Simulation summary

r²SCAN+D3(BJ)-ATM gives Nb4Cu3 (P6/mmm, hexagonal) a density of states within about 0.2 eV of the Fermi energy of 0.844 states/eV per atom.
HSE06 gives Rb2CuBr2Cl2(110) (Cmce, orthorhombic) (terminated by a half layer of Cl, with a half layer of Br, a half layer of Rb, a half layer of Cu, a half layer of Rb, a half layer of Br, a half layer of Cl and Cl beneath, from the bulk band edges) an E_vac − E_CBM of 4.77 eV.
r2SCAN gives a statistically disordered mixed crystal of Mn0.25Zn0.75Pd (P4/mmm, tetragonal) an enthalpy of mixing of 11.1 meV/atom, a solid-solution interaction parameter W of 0.118 eV per shared site, a ρ of 9.92 g/cc and a (V − V_Vegard)/V_Vegard of 0.3 %.
PET-OMat-S+D3(BJ) (machine-learned potential) gives Y2CBr2 (R-3m, rhombohedral) a cell volume per atom of 23.4 Å^3/atom.
HSE06 gives a tin-on-arsenic antisite in AgSnO(AsO4) (C2/c, monoclinic) (remark: further charges may be stable) a charge-state transition level (0/-1) referenced to the VBM of 0.69 eV and a charge-state transition level (0/-1) under the CBM of 1.60 eV.
PBEsol predicts that hexagonal delafossite YCuO2 has a static dielectric constant ε_0 of 10.9.
r²SCAN with HSE06 band edges predicts that interstitial lithium in sapphire (Al2O3) has a charge-state transition level (+1/0) under the CBM of 0.05 eV.
r²SCAN+rVV10 predicts that Cu3ZnTe4(11-20) (P3m1, trigonal) has an E_surf of 0.46 J m⁻².
PBEsol predicts that Y3Au (Pnma) has a ρ of 7.02 g/cc, an energy relative to competing phases of 26 meV/atom and a N(E_F) of 0.87 per eV per atom.
HSE06 with spin–orbit coupling gives positive charge carriers (holes) in epsilon-Bi2O3 a maximum PF/τ at 300 K of 5.0 ×10¹⁰ W/(m K² s), a maximum PF/τ at 600 K of 15 ×10¹⁰ W/(m K² s) and a maximum PF/τ at 900 K of 21 ×10¹⁰ W/(m K² s).
r2SCAN predicts that LaMgRhIn3 (Pmma) has a magnitude of the Mg quadrupole coupling constant of 14.1 MHz, a maximum magnesium nuclear quadrupole resonance (NQR) frequency of 4.24 MHz, a V_zz(Rh) of -2.81 ×10²¹ V/m² and an EFG asymmetry (Rh) of 0.89.
Boltzmann equation in the hybrid HSE06 predicts that Al2Ti2SiO9 (C2/c, monoclinic) (temperature: 300) has a directionally averaged HSE06 κ_L at 300 K of 3.5 W m-1 K-1, a smallest eigenvalue of κ_lat (HSE06, phonon BTE, T = 300 K) of 2.87 W m-1 K-1, a κ_L,max/κ_L,min at 300 K (HSE06, BTE) of 1.43, a mean ratio of phonon linewidth to phonon frequency at 300 K from the Boltzmann equation with HSE06 force constants of 4.57 % and a relative coherence contribution to the lattice thermal conductivity at 300 K (BTE, HSE06) of 33.31 %.
HSE06 gives GaAl3P4 (P-43m, cubic) a total magnetic moment per atom of 0.00 Bohr magnetons per atom.
HSE06 predicts that Y3Ga3Cr2O12 (Ia-3d) has a size of the largest magnetic moment inside any chromium atomic sphere of 2.49 Bohr magnetons.
r²SCAN+rVV10 gives Ba2ScInSe5 (Cmc2_1, orthorhombic) a cell volume per atom of 28.7 Å^3/atom.
r2SCAN gives Ca2RhAl3 (R-3m, rhombohedral) a mean atoms-in-molecules (AIM) basin volume for Ca of 13.7 Å^3, a mean atoms-in-molecules (AIM) basin volume for Rh of 30.1 Å^3 and a mean atoms-in-molecules (AIM) basin volume for Al of 20.0 Å^3.
PBEsol gives the (10-10) surface of Ga2AlAs3 (P31m) (6.0 Å film) an E_surf of 0.72 J m⁻².
r²SCAN+rVV10 predicts that ScGeTe4 (Cmc2_1, orthorhombic) has a total magnetic moment per atom of 0.00 Bohr magnetons per atom.
PBEsol+DMFT at 600 K with a fixed double counting predicts that Nb2VSe6S3 (P2_1/m, monoclinic) (double counting: fixed, bands: pbesol, kelvin: 600) has a magnetic-ion contribution to the states at the poorer edge of the DMFT gap (0 if there is no gap or a wide band sets it) of 0.00 %.
PBEsol gives BaSr2NiS4 (C2/c) (remark: not the ground state; doubtful: the gap is so narrow that the bands may be crossed or inverted) a calculated E_gap of 0.12 eV.
HSE06 gives CoCuAs (F-43m) a mean carrier speed at the Fermi energy of 6.848 10⁵ m/s.
r2SCAN gives ZrPtCuSn (F-43m, cubic) a ρ of 11.16 g/cc, an average nearest-neighbor distance of 2.829 angstrom, an a-axis lattice constant of 6.534 angstrom and a mean distance between the platinum site and the 8 closest atoms of 2.829 angstrom.
r²SCAN+U predicts that Ca2SnVO6 (P21/c) has a compression modulus of 176 GPa.
r²SCAN+rVV10 with HSE06 band edges predicts that Pb on Bi's site in Bi2O2(TeO3) (Aem2) (site 4c at 0.38 0.25 0.48, in the growth that favours it most) (remark: further charges may be stable) has a formation energy at the VBM for charge state -1 of 2.20 eV.
r²SCAN+rVV10 gives C14H13N3O4S (P-1, triclinic) a CBM effective mass of 11.00 mₑ.
vdW-DF2 gives alpha-Li2IrO3 (C2/m, monoclinic) a C33 of 173 GPa, a C44 of 32.6 GPa and a C66 of 57.9 GPa.
LDA predicts that ZnAlGaSe2Te2 (C2, monoclinic) (remark: doubtful: it includes the strain energy of another functional's geometry) has a heat of formation of -0.52 eV atom⁻¹.
r2SCAN gives PtAu5 (C2/m) a real relative permittivity (n² − k²) at 633 nm of -9.0 and an imaginary part of the dielectric constant at a wavelength of 633 nm of 13.
r²SCAN+rVV10 gives CsBr2F (P4/mmm, tetragonal) a distance to the convex hull of 11 meV/atom, an atomization energy per atom of 2.67 eV atom⁻¹ and a ρ of 4.02 g/cc.
r²SCAN+rVV10 gives the TiN(100) (Fm-3m)/CdF2(110) (Fm-3m) interface (remark: this method failed a lab check: work of separation) an ideal work of separation (W_sep) of 1.47 J m⁻².
r2SCAN predicts that SrGaS3 (P-1, triclinic) has a bandgap (r2SCAN, SOC not included) of 2.74 eV.
HSE06 gives Ni2PdTe6 (P-31m, trigonal) a calculated electronic band gap E_g with SOC included of 0.00 eV.